Computed values

Calculations on PbSi₁₁ (space group #156) with MACE-MPA-0 (machine-learned potential) yield a unit cell volume of 262.6 Å³, a number of formula units Z of 1 and a volume per atom of 21.88 Å³.
With rigid-ion Morse (force field), we obtain for alpha-PbO2-type GeO₂ a unit-cell volume of 112.2 Å³ and a number of formula units Z of 4.
Calculations on Bi₂O₆ScTi (space group #38) with MACE-MPA-0 (machine-learned potential) (remark: doubtful: it relaxed to a cell whose proportions differ from the given one's by over 8%) yield a conventional cell volume of 296.7 Å³ and a number of atoms in the cell of 20.
With r²SCAN+D3(BJ), we obtain for Se₃W (space group #221) a conventional cell volume (4 atoms) of 117.5 Å³.
Calculations on YCuAu2 (space group P4/mmm) with DFT-HSE06 yield a volume of the conventional unit cell of 77.69 Å³ and a number of atoms in the cell of 4.
Calculations on MgTi2Pd4Zn (space group R-3m) with DFT-r2SCAN yield a cell volume V (hexagonal axes) of 364.1 Å³, a number of formula units Z of 3 and a volume per atom of 15.17 Å³.
With DFT-HSE06, we obtain for AgGa₄InSSe₄Te₃ (space group #8) a cell volume V (28 atoms) of 784.9 Å³ and a volume per atom of 28.03 Å³.
With rev-vdW-DF2, we obtain for S₂Si (space group #152) a unit-cell volume of 191.1 Å³, a number of formula units Z of 3 and a volume per atom of 21.23 Å³.
With rSCAN, we obtain for AlAsHNa (space group #186) a volume of the unit cell (Z = 2) of 148.4 Å³.
With r²SCAN+U, we obtain for Cu₄GeO₄ (space group #119) a unit cell volume (Z = 2) of 251.8 Å³.
With LAK, we obtain for CoNbRuTi (space group #216) (remark: not the ground state) a cell volume V (16 atoms) of 245.9 Å³.
With DFT-r2SCAN, we obtain for SSiTe (space group #12) a unit-cell volume (12 atoms) of 394.0 Å³.
With DFT-PBE, we obtain for NbO₈Sc₂Ta (space group #3) a volume of the conventional unit cell (12 atoms) of 142.2 Å³.
Calculations on Ni₃Sr (space group #166) with DFT-PBEsol yield a cell volume (hexagonal axes, 12 atoms) of 211.0 Å³ and a volume per atom of 17.58 Å³.
Calculations on Br₂ClFrHg (space group #123) with r²SCAN+rVV10 yield a conventional cell volume of 164.8 Å³ and a number of formula units Z of 1.
With DFT-r2SCAN, we obtain for C₁₁Cd₈V₁₆ (space group #10) a cell volume (35 atoms) of 431.6 Å³.
Calculations on Li₂S₃SeTa₂ (space group #156) with DFT-r2SCAN yield a unit-cell volume (8 atoms) of 129.9 Å³.
With SevenNet-0 (machine-learned potential), we obtain for Si₄TaWZr₂ (space group #6) a volume of the unit cell of 129.7 Å³ and a number of atoms in the cell of 8.
With DFT-HSE06, we obtain for CdC₄N₂H₄Cl₂ (space group #12) a volume of the conventional unit cell (Z = 2) of 370.5 Å³.
With r²SCAN+rVV10, we obtain for As₃Ba₈BiI₄ (space group #166) a volume of the conventional unit cell (hexagonal axes) of 2040 Å³, a number of formula units Z of 3 and a volume per atom of 42.51 Å³.
Calculations on Ga₅N₆Sc (space group #8) with GFN1-xTB (tight binding) yield a cell volume V (Z = 2) of 296.3 Å³.
Calculations on CaTe₃Y₂ (space group #71) with r²SCAN+rVV10 yield a unit cell volume (12 atoms) of 356.0 Å³.
Calculations on Ni3Ti-type Pd₃Zr with SevenNet-l3i5 (machine-learned potential) yield a conventional cell volume (16 atoms) of 263.7 Å³.
With SCAN, we obtain for AlMg₄Zn (space group #97) a unit cell volume of 240.1 Å³, a number of atoms in the cell of 12 and a volume per atom of 20.01 Å³.
With DFT-PBEsol, we obtain for Cu₂NiSr (space group #166) a unit cell volume (hexagonal axes) of 223.0 Å³, a number of atoms in the cell of 12 and a volume per atom of 18.58 Å³.
Calculations on half-Heusler CoSbZr (space group #216) with DFT-PBE yield a unit cell volume (Z = 4) of 225.9 Å³.
With DFT-PBEsol, we obtain for NiSi (space group #123) a unit-cell volume of 22.19 Å³ and a number of atoms in the cell of 2.
With r²SCAN+rVV10, we obtain for BiGaCl4 (space group C2/c) a conventional cell volume (24 atoms) of 753.4 Å³.
With DFT-r2SCAN, we obtain for Na2LiSn2 (space group I41/a) a unit cell volume (Z = 8) of 960.0 Å³ and a volume per atom of 24.00 Å³.
Calculations on ScIrPd (space group Imma) with MACE-MPA-0 (machine-learned potential) yield a unit cell volume of 206.8 Å³ and a number of formula units Z of 4.
With DFT-PBEsol, we obtain for V2Ni4Al3Ga3 (space group I4/mmm) a unit-cell volume of 297.8 Å³, a number of formula units Z of 2 and a volume per atom of 12.41 Å³.
Calculations on SnTi₂V (space group #40) with DFT-r2SCAN yield a unit cell volume of 270.5 Å³ and a number of formula units Z of 4.